DFT results

HISS run on Ta3VIr2 (space group Fmm2) finished: N(E) within ~0.2 eV of EF = 0.557 states/eV per atom
PBEsol run on Pt2PdTe6 (space group P-31m), (11-20) surface, 10.5 Å film (remark: doubtful: the cell, or its vacuum, may be too small for this result) finished: workfunction = 4.9 eV
r2SCAN with HSE06 band edges run on N-terminated diamond(100) covered by HfOs (remark: this method failed its lab check) finished: n-type barrier height = 3.28 eV, p-type barrier height = 2.02 eV
r2SCAN run on MnPt2Se6 (space group C2/m) (remark: the magnetic order is undecided) finished: total magnetic moment per atom = 0.4 Bohr magnetons per atom
r2SCAN run on Li2CeF6 (space group P-31m, #162) finished: energy distance from the lowest conduction band to the next = 0.18 eV, hole effective mass = 4.1 m_0, hole DOS mass mdh = 12 m_0, NV (300 K) = 1.1e+21 cm^-3, energy offset between the first and second valence bands = 0.04 eV
PBEsol run on La2ZnAgGe2 (space group P-6m2) finished: bulk elastic modulus = 74 GPa
r2SCAN run on Ca2Ni4Ga3Ge (space group P-4m2) finished: volume = 16 Å³ per atom
r2SCAN+U run on Tl3VF6 (space group R-3m) finished: NV (300 K) = 2.9e+21 cm^-3, spacing between the uppermost valence band and the next one of like spin = 0.00 eV, depth of the opposite-spin valence-band top below the VBM = 2.02 eV
HSE06 run on yttrium scandate (YScO3) (space group Ibca, #73), zirconium substituting for scandium, site 8c at 0.46 0 0.25 finished: E_ZPL (hole capture, initial charge 0) = 4.93 eV, reorganisation energy λ for hole capture by a centre of charge 0 = 1.34 eV, average phonon energy for hole capture in charge state 0 = 56 meV, lower bound on the Huang–Rhys factor S for hole capture in charge state 0 = 24.1, classical hole capture barrier (q = 0) = 2.42 eV, free-to-bound emission peak (radiative hole capture, initial q = 0) = 3.60 eV
r2SCAN+rVV10 with HSE06 band edges run on Pd(111)/trigonal SiO2(10-10), coincidence cell 3 (remark: this method failed a lab check: a barrier's change between two metals on one substrate) finished: n-type barrier height = 4.08 eV, p-type barrier height = 3.79 eV; vs lab value: Pd on SiO2 (amorphous): Schottky barrier for electrons = 4.2 eV (film)
r2SCAN run on rock-salt GaTe (space group Fm-3m), (111) surface finished: γ_surf = 0.2 J/m^2
PBEsol run on Zr2Ag4Zn3 (space group Fmmm, #69) finished: volume = 16 Å³ per atom
r2SCAN+U and HSE06 run on GdMnGe2O7 (space group Cmme) finished: wavenumber of the most intense infrared band = 731 1/cm, IR intensity of the most intense mode = 1502 km/mol, total integrated IR intensity = 8337 km/mol, highest infrared-active longitudinal optical mode frequency = 862 1/cm
HSE06 run on CaB4S7 (space group Pmn21, #31), vacant sulfur site, site 4b at 0.12 0.33 0.47 (remark: further charges may be stable) finished: (+2/0) thermodynamic transition level above the valence band edge = 2.12 eV, (+2/0) thermodynamic transition level below the conduction band edge = 1.66 eV, (0/−1) thermodynamic transition level above the valence band edge = 2.34 eV, (0/−1) thermodynamic transition level below the conduction band edge = 1.44 eV, (−1/−2) thermodynamic transition level above the valence band edge = 2.57 eV, (−1/−2) thermodynamic transition level below the conduction band edge = 1.20 eV
r2SCAN+SOC run on Hf2FeRh (space group P4/mmm, #123) finished: Fe orbital moment for magnetization along the c axis = 0.031 Bohr magnetons, Rh orbital moment for magnetization along the c axis = -0.002 Bohr magnetons, Rh orbital moment for magnetization along the a axis = 0.012 Bohr magnetons
r2SCAN run on SrCu6Sn2 (space group P4/mmm, #123) finished: ħω_p = 5.29 eV, Fermi velocity vF (rms) = 7.93 ×10⁵ m/s, product of resistivity and mean free path = 14.5 ×10⁻¹⁶ Ω m², minimum plasma frequency = 4.89 eV, Drude plasma energy (maximum over directions) = 5.48 eV, ρλ product along the best axis = 13.3 ×10⁻¹⁶ Ω m²
r2SCAN run on NiTi2S4 (space group Cm) finished: wavelength at the reflectance minimum = 510 nm, reflectivity at the dip = 37 %
r2SCAN+rVV10 run on Rb2Sc2SnS6 (space group C2/m) finished: energy offset between the first and second valence bands = 0.00 eV
r2SCAN run on Sc3ZrO (space group Cm, #8) (remark: metallic, and in good metals electrons carry most of the heat) finished: K/G = 1.84, longitudinal sound velocity = 6.08 km s⁻¹, shear-wave speed cs = 3.41 km s⁻¹, average speed of sound = 3.80 km s⁻¹, Debye temperature = 423 K, κL,min = 1.0 W/(m K)
r2SCAN+rVV10 run on Cs5Ag5ZnAs4 (space group P2/m, #10) finished: volume = 35 Å³ per atom
r2SCAN+rVV10 run on Y3Te2S (space group P-3m1, #164) finished: wavelength at the reflectance minimum = 430 nm, reflectivity at the dip = 17 %
r2SCAN, against HSE06's band edges run on Sr10PbBi4HfO24 (space group P-1, #2), sodium substituting for strontium finished: position of the defect's donor level below E_CBM = 1.32 eV, acceptor ionization energy = 1.02 eV, ionisation energy of the defect's deepest level with respect to the closer band edge = 1.02 eV
r2SCAN run on Li8N2Te (space group I41md, #109), arsenic substituting for tellurium, 1 in 4 finished: unit-cell parameter a = 7.115 Å, lattice constant c = 10.12 Å, average of the 12 shortest interatomic distances from the doping site = 2.853 Å, relative variation of the volume per atom = -2.081 %
vdW-DF2 run on scheelite-type barium molybdate finished: isotropic shear modulus = 24.9 GPa, E_iso = 65.4 GPa, isotropic transverse contraction ratio = 0.312, C11 = 89.4 GPa, C12 = 48.9 GPa, C13 = 41.3 GPa